Simulation summary

compound	space group	theory	electrons per atom (filled shells, Mn 3d)	band centre from the valence band top (filled shells, Mn 3d) [eV]	electrons per atom (filled shells, Sb 5s)	band centre from the valence band top (filled shells, Sb 5s) [eV]	electrons per atom (filled shells, Sb 5p)	band centre from the valence band top (filled shells, Sb 5p) [eV]
C6H18HgMnN4Sb2Se5	P-1	r²SCAN+rVV10	5.2	-2.43	1.8	-8.57	2.3	-3.12